Computed values

Formula	Symmetry	Case	Method	Result
Mn2Ge3O8	C2/m	-	r2SCAN+U	vibrational Helmholtz energy A_vib at 50 K 74 meV/atom; vibrational Helmholtz energy A_vib at 100 K 73 meV/atom; vibrational Helmholtz energy A_vib at 200 K 66 meV/atom; vibrational Helmholtz energy A_vib at 298 K 52 meV/atom; vibrational Helmholtz energy A_vib at 600 K -24 meV/atom; vibrational Helmholtz energy A_vib at 1000 K -179 meV/atom
BaLaPd2Ga2(11-20) slab	P-3m1, #164	6.8 Å film	BEEF-vdW	average DOS within approximately ±0.2 eV of the Fermi level 0.752 states/eV per atom